Simulation summary

Formula, Space group, Functional, Remark, Result
BaVN2I, C2221, r2SCAN+rVV10, -, cell volume V (20 atoms) 448.4 Å³
Ta2TiW5, Pm, HSE, -, conventional cell volume (8 atoms) 130.2 Å³
Ag2GeMgO4, P2/m, r²SCAN, -, cell volume V (Z = 1) 95.52 Å³
Mn3PdC, Pm-3m, GGA-PBEsol, not the ground state, conventional cell volume 57.77 Å³; number of atoms in the cell 5